First-principles data

* Y2ON [C2/c]: r2SCAN meta-GGA fraction of daylight transmitted by a 10-nm-thick film 89 %, bandwidth of hyperbolic dispersion 0.00 eV, average interband ε₂ between 800 and 2500 nm 6.0